| formula | space group | method | result |
|---|---|---|---|
| Fe2 P2 Y1 | #139 | r2SCAN | unscreened free-electron (Drude) plasma energy 3.10 eV; minimum principal-axis bare plasma energy ħω_p,min 2.70 eV; lowest plasmon energy ħω_pl 20.13 eV; absorptance averaged over the solar spectrum in the opaque limit 49 %; daylight transmission at 10 nm thickness 32 %; width of the hyperbolic region 0.00 eV |
| SrInGa3 | Cmcm | r2SCAN | unscreened free-electron (Drude) plasma energy 4.32 eV; minimum principal-axis bare plasma energy ħω_p,min 2.34 eV; lowest plasmon energy ħω_pl 12.31 eV; −Re(ε)/Im(ε) at a wavelength of 633 nm 0.01; absorptance averaged over the solar spectrum in the opaque limit 39 %; daylight transmission at 10 nm thickness 18 % |
| Au4 Sb3 Sn1 | #44 | r2SCAN | unscreened free-electron (Drude) plasma energy 5.53 eV; minimum principal-axis bare plasma energy ħω_p,min 5.37 eV; lowest plasmon energy ħω_pl 12.55 eV; −Re(ε)/Im(ε) at a wavelength of 633 nm 0.84; absorptance averaged over the solar spectrum in the opaque limit 24 %; daylight transmission at 10 nm thickness 22 % |
| Ni1 Pt1 Y2 | #38 | r2SCAN | unscreened free-electron (Drude) plasma energy 4.42 eV; minimum principal-axis bare plasma energy ħω_p,min 3.36 eV; lowest plasmon energy ħω_pl 12.81 eV; −Re(ε)/Im(ε) at a wavelength of 633 nm 0.16; absorptance averaged over the solar spectrum in the opaque limit 41 %; daylight transmission at 10 nm thickness 26 % |